Computed values

Na10CaPdSc4In2O16 (P-1) by r2SCAN+rVV10 => volume per atom 12.4 Å^3/atom
SnPb₄Te₅ (No. 166) by SOGGA => volume per atom 32.4 Å^3/atom
PuCmFe₄ (No. 216) by r2SCAN => volume per atom 16.5 Å^3/atom
Sr4Cu3Ga (Pmm2) by r2SCAN => volume per atom 29.0 Å^3/atom